DFT results

Crystal  Symmetry  Case  Theory  Result
HfTiS4  C2/m  holes  HSE06 + SOC  Seebeck coefficient at 600 K (doping 1e+18 per cm³) 652 μV/K; Seebeck coefficient at 600 K (doping 1e+19 per cm³) 455 μV/K; Seebeck coefficient at 600 K (doping 1e+20 per cm³) 261 μV/K; Seebeck coefficient at 600 K (doping 1e+21 per cm³) 96 μV/K
monoclinic AgGe2BO6  C2/c, monoclinic  n-type carriers  r2SCAN + SOC  Seebeck coefficient at 600 K (doping 1e+18 per cm³) -466 μV/K; Seebeck coefficient at 600 K (doping 1e+19 per cm³) -271 μV/K; Seebeck coefficient at 600 K (doping 1e+20 per cm³) -105 μV/K